First-principles data

Calculations on Cmcm Pd3S(110) on Pnnm OsSb2(010), fit 4 with r2SCAN+rVV10 with HSE06 band edges (remark: this method failed a lab check: a barrier's change between two metals on one substrate) yield a ΦBn of -0.0232 eV and a ΦBp of 0.908 eV.